First-principles data

Q: What does HSE06 hybrid DFT give for ordered ScPt2Zn0.5Cd0.5 (space group Cmmm)?
A: The vL (polycrystal) is 4.454 km/s, the transverse acoustic velocity vT in polycrystalline form is 2.384 km/s and the Debye temperature derived from elastic moduli is 312.3 K.

Task: estimate the r2SCAN+U result for SrMgMn(PO4)2 (space group P-1).
Answer: net spin moment 0.00 μ_B/atom